- cubic HfRu₂Si (No. 225), carbon dopant on a silicon site, in the growth that favours it most: r2SCAN with HSE06 band edges (remark: further charges may be stable) defect formation energy at mid-gap 4.18 eV
- monoclinic InRu₂La₂ (No. 15): r2SCAN meta-GGA unscreened free-carrier plasma energy ħω_p 2.29 eV, smallest eigenvalue of the unscreened plasma frequency tensor 1.60 eV, energy of the lowest-lying plasmon 10.68 eV, total solar absorptance of an opaque surface 44 %, T_vis of a 10 nm film 18 %, width of the hyperbolic region 0.00 eV